Simulation summary

| Crystal | Space group | System | Theory | Remark | Result |
|---|---|---|---|---|---|
| VCrFeGe | F-43m, #216 | - | r2SCAN meta-GGA | - | mean atomic volume 12.0 Å3/atom |
| Ca2PtSnO6 | P21/c, #14 | V_O, site 4e at 0.14 0.2 0.45 | r²SCAN with HSE06 band edges | - | double donor level (+2/+1) above E_v 0.44 eV; double donor level (+2/+1) below E_c 2.31 eV; donor level (+1/0) above E_v 1.11 eV; donor level (+1/0) below E_c 1.64 eV; acceptor level (0/−1) above E_v 2.46 eV; acceptor level (0/−1) below E_c 0.30 eV |
| non-crystalline GeTeSe (atomic ratio Ge:Te:Se = 6:34:60) | - | - | r²SCAN+rVV10 | a learned potential made the glass | static dielectric constant κ 17.9 |
| HgP2 | P63/mmc | at 8 GPa | r²SCAN+D3(BJ) | doubtful: it relaxed to a cell whose proportions differ from the given one's by over 8% | mean atomic volume 18.0 Å3/atom |
| Mg12AgIn3 | P4/mmm, #123 | - | r2SCAN meta-GGA | - | formation enthalpy -0.10 eV/atom |
| Sb8Se3S9 | P-1, #2 | N_Se, site 2i at 0.27 0.3 0.29, in the growth that favours it most | r²SCAN+rVV10 with HSE06 band edges | further charges may be stable | formation energy in the +1 charge state with the Fermi level at the valence band maximum 2.77 eV; formation energy in the -1 charge state with the Fermi level at the valence band maximum 3.07 eV |
| Th3Ir2Ge4 | C2/m, #12 | - | r2SCAN meta-GGA | - | reflectance at a wavelength of 450 nm 47 %; reflectance at a wavelength of 550 nm 46 %; reflectance at a wavelength of 633 nm 47 %; reflectance at a wavelength of 650 nm 48 % |
| Pb7TeBr12 | R-3, #148 | - | r²SCAN+rVV10 | - | normalized first moment of the occupied Te 5p projected density of states about the VBM -1.23 eV; 4p orbital population per Br atom (occupied states) 5.4; normalized first moment of the occupied Br 4p projected density of states about the VBM -1.96 eV |
| NbPd4In | C2/m | - | r2SCAN meta-GGA | - | absorption cross section per unit volume of a small sphere in water from 400 to 700 nm 11 μm²/μm³; absorption cross section per unit volume of a small sphere in water from 700 to 1350 nm 5.0 μm²/μm³ |
| CoPt3Se8 | R-3m, #166 | - | r²SCAN+rVV10 | - | formation enthalpy -0.38 eV/atom |
| Ni3Cu3Al2 | Pmmm, #47 | - | r2SCAN meta-GGA | - | ⟨q_Bader⟩(Ni) -0.80 e; ⟨q_Bader⟩(Cu) -0.45 e; ⟨q_Bader⟩(Al) 1.87 e |
| amorphous Al88Ti12 oxide | - | - | r²SCAN+rVV10 | a learned potential made the glass | mean Born effective charge of aluminum 2.86 e; mean Born effective charge of oxygen -1.93 e; mean Born effective charge of titanium 4.14 e |